At the r2SCAN+U level, NaFe(TeO3)(OH)2 (space group No. 46) shows a mass per unit volume of 3.89 g/cm3. According to r²SCAN, Mn2BC (space group No. 63) has a maximum local magnetic moment of 2.52 Bohr magnetons, a saturation magnetisation μ_0M_s of 0.00 T, a magnitude of the spin polarisation of the Fermi-level density of states of 0.0 % and an E(lowest non-FM order) − E(FM) of -17 meV per magnetic atom. According to r²SCAN, BaAu2 (space group No. 191) has a mass per unit volume of 10.36 g/cm3, a cohesive energy per atom of 3.78 eV/atom and a N(EF) of 0.29 per eV per atom. At the r2SCAN+rVV10 level, strontium metatantalate (space group No. 15) shows a mass per unit volume of 8.33 g/cm3 and a cohesive energy per atom of 7.14 eV/atom. At the r2SCAN+rVV10 level, CaCu4P2 (space group No. 166) shows a mass per unit volume of 5.81 g/cm3, a cohesive energy per atom of 4.17 eV/atom and a N(EF) of 0.192 per eV per atom. At the GGA-PBEsol level, cristobalite-type boron arsenate (at 2.5 gigapascals) shows a lattice constant a of 4.416 Å, a lattice constant c of 6.786 Å, a mass per unit volume of 3.757 g/cm3, a mean nearest-neighbour distance of 1.509 Å, a minimum first-shell distance around As of 1.711 Å and a largest As–ligand distance in the first coordination shell of 1.711 Å. As measured, BAsO4 (I-4) at ambient pressure has a density of 3.64 g/cm³. As measured, BAsO4 (tetragonal, I-4) at ambient pressure has a = 4.459, c = 6.796 Å. At the rSCAN level, ordered Ga0.5Al0.5As (space group No. 26) shows a computed minimum vertical band gap of 1.480 eV. According to HSE, FeNiP4 (space group P21) has a computed smallest valence-to-conduction band separation at the same k-point of 1.03 eV.